Simulation summary

Q: What does r²SCAN give for Heusler YMgZn2?
A: The DOS at the Fermi level is 0.31 per eV per atom.

Task: estimate the r²SCAN result for Au5Zn5Al2 (No. 166).
Answer: DOS at the Fermi level 0.23 per eV per atom

Task: estimate the r²SCAN result for Sr3Zn3Ga (No. 12).
Answer: DOS at the Fermi level 0.65 per eV per atom

Q: What does r2SCAN+rVV10 give for BiScS2 (No. 15)?
A: The DOS at the Fermi level is 0.13 per eV per atom.

Task: estimate the r²SCAN result for V5CrFe2 (No. 139).
Answer: DOS at the Fermi level 0.51 per eV per atom

Task: estimate the r²SCAN result for Ca2PtZn (No. 123).
Answer: DOS at the Fermi level 0.50 per eV per atom

Q: What does r²SCAN give for Sc2Hf2Ag (No. 139)?
A: The DOS at the Fermi level is 0.96 per eV per atom.

Task: estimate the r²SCAN result for Zr3Ru2IrGa3 (No. 189).
Answer: DOS at the Fermi level 0.62 per eV per atom

Task: estimate the r²SCAN result for Ru6Al5As (No. 71).
Answer: DOS at the Fermi level 0.60 per eV per atom

Task: estimate the r²SCAN result for Ti6C2O2N (C2/m).
Answer: DOS at the Fermi level 0.47 per eV per atom

Task: estimate the r²SCAN result for MgAgInGa (No. 160).
Answer: DOS at the Fermi level 0.26 per eV per atom

Q: What does r²SCAN give for Ce2Fe12P7 (No. 174)?
A: The DOS at the Fermi level is 0.25 per eV per atom.

Task: estimate the r²SCAN result for Pr3Si2 (No. 127).
Answer: DOS at the Fermi level 0.70 per eV per atom

Q: What does r²SCAN give for SrCa6Sn3N2 (No. 65)?
A: The DOS at the Fermi level is 0.12 per eV per atom.

Q: What does r²SCAN give for Ca2Ni2Si (C2/c)?
A: The DOS at the Fermi level is 0.51 per eV per atom.

Q: What does r²SCAN give for Y2IrPd (P4/mmm)?
A: The DOS at the Fermi level is 0.63 per eV per atom.